First-principles data

With hybrid DFT (HSE06), we obtain for Cs2SrCrI6 in C2/m a calculated band gap of 2.48 eV.
With r2SCAN+rVV10, we obtain for amorphous Si88B6Ca6 oxynitride with 68% N (remark: a learned potential made the glass) a longitudinal speed of sound of 8.75 km/s and a transverse speed of sound of 5.06 km/s.
With r2SCAN+D3(BJ), we obtain for WSTe in P-3m1, #164 (+2.4% biaxial strain parallel to (0001), zero out-of-plane strain) an energy relative to the unstrained cell of 16.36 meV/atom and a mean in-plane stress, positive in tension of 4.933 GPa.
With r2SCAN with HSE06 band edges, we obtain for interstitial copper in B3 BeTe (defect formation energy minimized over growth conditions) (remark: further charges may be stable) a formation energy with Fermi level at valence band top (charge +1) of 0.67 eV and a formation energy with Fermi level at valence band top (charge -1) of 5.16 eV.
Calculations on Na2Zn(SO4)2·4H2O in P2_1/c, #14 with DFT (r2SCAN) yield a mean on site force constant (Na) of 49 N/m, a mean on site force constant (Zn) of 149 N/m, a mean on site force constant (H) of 260 N/m, a mean on site force constant (S) of 1235 N/m and a mean on site force constant (O) of 425 N/m.
Calculations on conduction-band electrons in InAsF6 in R-3, #148 with r2SCAN with spin–orbit coupling yield a highest power factor over relaxation time (300 K) of 12 ×10¹⁰ W/(m K² s), a highest power factor over relaxation time (600 K) of 31 ×10¹⁰ W/(m K² s) and a highest power factor over relaxation time (900 K) of 48 ×10¹⁰ W/(m K² s).
Calculations on interstitial S in 1T-TiS2 in P-3m1 (in the growth that favours it most) with r2SCAN+rVV10 with HSE06 band edges (remark: further charges may be stable) yield a formation energy with Fermi level at valence band top (charge +4) of 0.06 eV, a formation energy with Fermi level at valence band top (charge +2) of 1.23 eV and a formation energy with Fermi level at valence band top (charge 0) of 1.66 eV.
With r2SCAN+rVV10, we obtain for Ba2CaI6 in P21/c a shear modulus of 9 GPa and a Young's modulus of 23 GPa.
With hybrid DFT (HSE06), we obtain for antisite aluminum on the lithium sublattice in K2LiAlH6 in R-3m, #166 (remark: further charges may be stable) a transition level above valence band (+2/0) of 2.68 eV and a transition level below conduction band (+2/0) of 1.01 eV.
With DFT (r2SCAN), we obtain for BaSrCl4 in R-3m a volume of 30.7 Å³ per atom.
Calculations on RbTlCu2Br4 in I222 with r2SCAN+rVV10 shifted to the HSE06 gap yield an onset of direct absorption at 1 per μm of 4.01 eV, a calculated onset above band gap of 0.29 eV, an onset of direct absorption at 10 per μm of 4.01 eV, a direct absorption at 589 nm of 0.00 per μm and an efficiency of an ideal solar cell 0.5 μm thick by direct absorption of 0.0 %.
Calculations on Nb2IrCo3 in P63/mmc with DFT (r2SCAN) yield a formation energy of -0.16 eV per atom.
With r2SCAN-L, we obtain for Ti5V2N8 in C2/m a largest atomic moment of 0.77 μB, a magnetisation of 0.00 T, a size of the spin polarisation at Fermi level of 0.00 % and a lead of parallel spins over the best other order of -16 meV per magnetic atom.
Calculations on CsHgAuS2 in Cmme, #67 with r2SCAN+rVV10 shifted to the HSE06 gap yield a calculated onset above band gap of 0.22 eV, an onset of direct absorption at 10 per μm of 3.15 eV, a direct absorption at 589 nm of 0.00 per μm and an efficiency of an ideal solar cell 0.5 μm thick by direct absorption of 8.4 %.
Calculations on Y2Cu4AuGa3 in P-4m2, #115 with DFT (r2SCAN) yield a formation energy of -0.44 eV per atom.
With DFT (r2SCAN), we obtain for Fr2NaAsO4 in P2_1/m, #11 a mean Bader charge (Fr) of 0.87 e, a mean Bader charge (Na) of 0.89 e, a mean Bader charge (As) of 2.73 e and a mean Bader charge (O) of -1.34 e.
Calculations on P on Si's site in MgAl2SiN4 in I-42m (in the growth that favours it most) with r2SCAN with HSE06 band edges yield a formation energy with Fermi level in mid gap of -0.79 eV.
With DFT (r2SCAN), we obtain for Ca2AgGa3Al4 in P-4m2, #115 a colour CIELAB (L*) of 80, a colour CIELAB (a*) of -1, a colour CIELAB (b*) of -4 and a colour CIELAB (C*) of 4.
Calculations on In2Te2S in Imm2 with r2SCAN+rVV10 yield an energy above hull of 45 meV/atom, a cohesive energy of 3.17 eV/atom, a density of 5.25 g/cm³ and a formation energy with spin-orbit coupling of -0.489 eV/atom.
Calculations on La2O2(CO3) in C2/c, #15 with DFT (r2SCAN) yield a highest mode slope of 5.5 cm-1/GPa, a highest mode Gruneisen parameter of 0.40, a least Gruneisen parameter of modes from 50 cm-1 of -4.5 and a bulk modulus of 115 GPa.
With r2SCAN+rVV10, we obtain for In2Te2Se in I4_1md, #109 an energy above hull of 83 meV/atom, a cohesive energy of 3.02 eV/atom, a density of 4.68 g/cm³ and a formation energy with spin-orbit coupling of -0.418 eV/atom.
With r2SCAN with spin–orbit coupling, we obtain for holes in Ca2LuNbO6 in P21/c a Seebeck coefficient at 600 K (doping 1e+18 per cm³) of 826 μV/K, a Seebeck coefficient at 600 K (doping 1e+19 per cm³) of 627 μV/K, a Seebeck coefficient at 600 K (doping 1e+20 per cm³) of 429 μV/K and a Seebeck coefficient at 600 K (doping 1e+21 per cm³) of 236 μV/K.
Calculations on Ni3InP5 in P4/mbm with r2SCAN+rVV10 yield a density of 5.18 g/cm³, an energy above competing phases of 319 meV/atom, a cohesive energy of 4.03 eV/atom and a states at Fermi level of 0.21 per eV per atom.
Calculations on Cs2CuSb in Cmcm, #63 with r2SCAN+rVV10 shifted to the HSE06 gap yield a refractive index at 589 nm (along a) of 2.94, a refractive index at 589 nm (along b) of 3.51 and a refractive index at 589 nm (along c) of 4.11.